crystal; symmetry; functional; remark; result
Os₄Ga intermetallic; I4/m, No. 87; PET-MAD-S 1.6 (machine-learned potential); -; cell volume (Z = 2) 140.3 Å³
Pd₃Ni₂GeSi₄; Amm2, No. 38; SevenNet-0 (machine-learned potential); doubtful: it relaxed to a cell whose proportions differ from the given one's by over 8%; "cell volume 291.0 Å³; number of formula units Z 2"
bismuth sulfide (Bi₃S₅); P2₁/m, No. 11; r²SCAN+rVV10; -; "cell volume 1566 Å³; number of atoms in the cell 64"
Ni₂GeSi; Pmc2₁, No. 26; PBE; -; "cell volume 103.9 Å³; number of formula units Z 2"
barium lanthanum copper oxide (BaLa₂Cu₂O₆); I4/mmm, No. 139; r2SCAN; -; cell volume (22 atoms) 308.0 Å³
CaCO₃ (calcium carbonate); P321, No. 150; PBEsol; -; "cell volume 184.0 Å³; number of atoms in the cell 15; volume per atom 12.26 Å³"
Al₃In intermetallic; I4/mmm, No. 139; PBE; -; cell volume (8 atoms) 154.6 Å³
Ba2Ag6As5; I4/mmm; r2SCAN; -; "cell volume 591.0 Å³; number of atoms in the cell 26"
nickel aluminum oxide (Ni₂AlO₄); Fd3̄m, No. 227; r2SCAN; -; "cell volume 529.8 Å³; number of atoms in the cell 56"
WHfS2Se2; P3m1; rev-vdW-DF2; -; cell volume (6 atoms) 127.7 Å³
4H-Ag; P63/mmc; PET-OMAD-S (machine-learned potential); -; cell volume (4 atoms) 66.48 Å³
Ga5Al7O16; P63/mmc; r2SCAN; -; "cell volume 599.8 Å³; number of formula units Z 2"
sodium platinum telluride (Na₆Pt₂Te₃); P6/mmm, No. 191; r²SCAN+rVV10; -; "cell volume 344.1 Å³; number of atoms in the cell 11; volume per atom 31.28 Å³"
indium gallium nitride (InGa₂N₃); Cm, No. 8; PBE; -; cell volume (24 atoms) 315.5 Å³
NbRhIr₂ intermetallic; P4/mmm, No. 123; PBEsol; -; cell volume (4 atoms) 57.93 Å³
K2Te; Fm-3m; PBEsol; -; cell volume (Z = 4) 529.9 Å³
SnS₂ (tin disulfide); Fd3̄m, No. 227; r2SCAN; -; "cell volume 1135 Å³; number of formula units Z 16"
ZnAl₂As₂S; Cmc2₁, No. 36; HSE06; -; "cell volume 525.8 Å³; number of formula units Z 4; volume per atom 21.91 Å³"
Cu2HgRuSe4; P21; r²SCAN+rVV10; -; cell volume (Z = 10) 1565 Å³
CuSb₅S₈; P1̄, No. 2; r²SCAN+rVV10; -; cell volume (Z = 2) 664.4 Å³
Pt₂CdZn intermetallic; P4/mmm, No. 123; r²SCAN+D3(BJ)-ATM+SOC; -; "cell volume 61.58 Å³; number of atoms in the cell 4; volume per atom 15.40 Å³"
Mo2CuC; P63/mmc; r2SCAN; -; cell volume (Z = 2) 102.5 Å³
zinc platinum oxide (Zn₂Pt₃O₈); P4₃32, No. 212; r2SCAN; -; "cell volume 610.0 Å³; number of formula units Z 4"
tantalum tungsten nitride (TaWN₂); Pmm2, No. 25; r2SCAN; -; cell volume (4 atoms) 41.85 Å³
KCdWNbO₆; F4̄3m, No. 216; LDA; -; cell volume (40 atoms) 481.8 Å³
strontium platinum germanide (Sr₂Pt₃Ge); R3̄m, No. 166; r2SCAN; -; "cell volume (hexagonal axes) 359.6 Å³; number of atoms in the cell 18; volume per atom 19.98 Å³"
BaVSe4; Pna21; r2SCAN; -; cell volume (72 atoms) 1886 Å³
Nb3TaN4; Pm-3m; r2SCAN; -; "cell volume 87.39 Å³; number of atoms in the cell 8"
AgAl intermetallic; P6̄m2, No. 187; PET-OMat-S (machine-learned potential); -; cell volume (2 atoms) 33.65 Å³
InS; P-3m1; LDA; -; "cell volume 99.77 Å³; number of atoms in the cell 4; volume per atom 24.94 Å³"
NaMo₂(PO₄)₃; C2, No. 5; r²SCAN+U; -; cell volume (72 atoms) 963.4 Å³
CaGa₂Si₂O₈; P3̄c1, No. 165; MACE-MPA-0 (machine-learned potential); -; cell volume (26 atoms) 359.6 Å³